First-principles data

We ran DFT-r2SCAN on rock salt barium monotelluride and found that its volume of the unit cell is 352.2 Å³, its number of formula units Z is 4 and its volume per atom is 44.02 Å³.
We ran DFT-HSE06 on K2CaSnO4 (No. 12) and found that its volume of the unit cell (16 atoms) is 237.6 Å³.
We ran DFT-PBEsol on AlB3As4 (No. 215) and found that its volume of the unit cell is 126.5 Å³, its number of formula units Z is 1 and its volume per atom is 15.81 Å³.
We ran HSEsol on CuCd8In15Br32 (No. 8) and found that its volume of the unit cell is 3604 Å³, its number of formula units Z is 2 and its volume per atom is 32.18 Å³.
We ran DFT-r2SCAN on V3In2Sn5 (No. 12) and found that its volume of the unit cell is 889.2 Å³ and its number of atoms in the cell is 40.
We ran PET-MAD-S 1.6 (machine-learned potential) on β-germanium monotelluride and found that its volume of the unit cell (Z = 4) is 213.1 Å³.
When CsAuTe (No. 51) is calculated with DFT-PBE, the volume of the unit cell (6 atoms) is 257.9 Å³.
When C11H14ClNO (P-1) is calculated with r2SCAN+rVV10, the volume of the unit cell is 500.1 Å³, the number of atoms in the cell is 56 and the volume per atom is 8.930 Å³.
When Mg4MnO5 (No. 139) is calculated with MACE-MPA-0 (machine-learned potential), the volume of the unit cell (20 atoms) is 202.3 Å³ and the volume per atom is 10.11 Å³.
When WMoO6 (No. 99) is calculated with DFT-PBE, the volume of the unit cell is 115.5 Å³, the number of formula units Z is 1 and the volume per atom is 14.43 Å³.
When Hf5SSe9 (No. 8) is calculated with rev-vdW-DF2, the volume of the unit cell is 737.5 Å³, the number of formula units Z is 2 and the volume per atom is 24.58 Å³.
When Si6GeC2Sn3 (No. 8) is calculated with SevenNet-0 (machine-learned potential) (remark: doubtful: it relaxed to a cell whose proportions differ from the given one's by over 8%), the volume of the unit cell is 461.5 Å³ and the number of atoms in the cell is 24.
We ran PBE+D3(BJ) on Cu2ZnSnO4 (P4mm) and found that its volume of the unit cell is 109.0 Å³, its number of formula units Z is 1 and its volume per atom is 13.62 Å³.
We ran mBEEF on W2Al (I4/mcm) and found that its volume of the unit cell is 178.7 Å³ and its number of atoms in the cell is 12.
When thallium lead triiodide (TlPbI3) (No. 63) is calculated with MACE-MPA-0 (machine-learned potential), the volume of the unit cell (20 atoms) is 875.9 Å³.
We ran DFT-r2SCAN on Cd2SnGeP4 (No. 82) and found that its volume of the unit cell is 383.5 Å³ and its number of formula units Z is 2.